Simulation summary

Sc8RhAu2 (C2/m) by r²SCAN => total magnetic moment per atom 0.08 μB per atom
Ti₃TaCN₃ (#123) by r2SCAN+SOC => volume per atom 9.9 Å³/atom